First-principles data

formula; space group; method; remark; formation enthalpy [eV atom⁻¹]
MoWAu₁₀; C2/m; r2SCAN; -; 0.30
LiMnIrO₆; P3̄1m; vdW-DF2; doubtful: it includes the strain energy of another functional's geometry; -1.46
Na₃AlTe₃; P2₁/c; r²SCAN+rVV10; -; -0.96
Ca₂MgNAs; P4/mmm; HSE06; -; -1.05
Co₃Ni₃C; P3̄1m; r2SCAN; -; 0.17
MgCdMo₂O₈; P2; r2SCAN; -; -2.23
SrAg₆Al₂; P4/mmm; r2SCAN; -; -0.13
Rh₂ZnIn; P4/mmm; vdW-DF2; -; -0.37
SrAu₄ZnIn; I4̄m2; r2SCAN; -; -0.49
ScAu₂Zn; P4/mmm; OFR2; -; -0.57
Ti₄B₂N₃; P3̄m1; r2SCAN; -; -1.63
C14H13ClCuN2O6; P-1; r²SCAN+rVV10; -; -0.39
SrSiP; P4/nmm; vdW-DF-cx; doubtful: it includes the strain energy of another functional's geometry; -0.67
Sr₆FeCoC₈; P1̄; HSE06; doubtful; 0.07
Ti₆Co₅Ir; Immm; r2SCAN; -; -0.54
Ba₂Ir₃CuSb₄; P4̄m2; r2SCAN; -; -0.57